orthorhombic K<sub>8</sub>Bi<sub>2</sub>Se (space group Immm); r2SCAN+rVV10; energy above hull: 21 meV/atom; cohesive energy: 2.08 eV/atom; density: 3.12 g/cm³; formation energy with spin-orbit coupling: -0.690 eV/atom
rhombohedral Cs<sub>3</sub>Ce<sub>3</sub>ThSe<sub>8</sub> (space group R-3m); r2SCAN+rVV10; energy above hull: 11 meV/atom; cohesive energy: 4.90 eV/atom; density: 5.03 g/cm³; formation energy with spin-orbit coupling: -2.014 eV/atom
orthorhombic RbNaNiAs<sub>2</sub> (space group Cmcm); r²SCAN; energy above hull: 0.0 meV/atom; cohesive energy: 2.96 eV/atom; density: 4.36 g/cm³
Rb2PtF4 (space group P4/mmm); r²SCAN; energy above hull: 44 meV/atom; cohesive energy: 3.84 eV/atom; density: 5.01 g/cm³; formation energy with spin-orbit coupling: -2.313 eV/atom